NbI3Br2 (P6_3/mmc); optB86b-vdW; volume of the conventional unit cell (Z = 2): 512.6 Å³
OsO2F4 (P61); r²SCAN+D3(BJ); conventional cell volume: 564.5 Å³; number of formula units Z: 6
CaAgAl2 (R-3m); r2SCAN meta-GGA; cell volume V (hexagonal axes, Z = 9): 724.7 Å³
antifluorite K2Se; DFT (PBEsol); unit cell volume (12 atoms): 437.3 Å³; volume per atom: 36.44 Å³
MgCd2ZnS4 (I-4); PET-OMAD-S+D3(BJ) (machine-learned potential); unit-cell volume: 352.3 Å³; number of formula units Z: 2
GaTi3O6 (P-1); r²SCAN+U; unit-cell volume: 980.0 Å³; number of atoms in the cell: 80
Li3P (P6/mmm); PET-OMAD-S+D3(BJ) (machine-learned potential); volume of the conventional unit cell: 73.17 Å³; number of atoms in the cell: 4; volume per atom: 18.29 Å³
Y3ScAs3S (Amm2); PET-OMAD-S (machine-learned potential); volume of the unit cell: 351.8 Å³; number of atoms in the cell: 16; volume per atom: 21.99 Å³
Mg2Zn2S2SeTe (Pm); vdW-DF3-opt1; volume of the unit cell: 191.7 Å³; number of formula units Z: 1
MgCdSeTe (P3m1); PET-MAD-S 1.6 (machine-learned potential); conventional cell volume: 124.3 Å³; number of atoms in the cell: 4
pyrite-type PdSe2; GAM; unit cell volume (Z = 4): 270.4 Å³; volume per atom: 22.53 Å³
Rb3PbNp2O9 (P-3m1); r²SCAN+U; conventional cell volume: 241.3 Å³; number of atoms in the cell: 15
BaCu4As2 (Cmmm); HSE06 hybrid DFT; unit cell volume: 264.3 Å³; number of formula units Z: 2
CaBe2Sb2 (P-3m1); r²SCAN+rVV10; unit cell volume (5 atoms): 109.7 Å³
Rb3KOs2O8 (P-3m1); r2SCAN meta-GGA; volume of the unit cell (14 atoms): 276.2 Å³
Ta2O5 (C2/m); r2SCAN meta-GGA (remark: doubtful: it relaxed to a cell whose proportions differ from the given one's by over 8%); cell volume: 244.8 Å³; number of atoms in the cell: 14